Simulation summary

- orthorhombic CGeSi$_{2}$ in Fmm2, No. 42, -0.8% uniaxial strain along [001]: MACE-MPA-0 (machine-learned potential) frequency of the lowest Γ-point optical mode (negative values denote imaginary frequencies) 139.3 cm⁻¹
- α-SSn, -1.5% uniaxial strain along [010]: HSE frequency of the lowest Γ-point optical mode (negative values denote imaginary frequencies) 38.02 cm⁻¹